First-principles data

Compound & Symmetry & Theory & Net moment per formula unit [μB] \\
\hline
PbAuBa & P$\bar{6}$m2 & DFT-LDA & 0.00 \\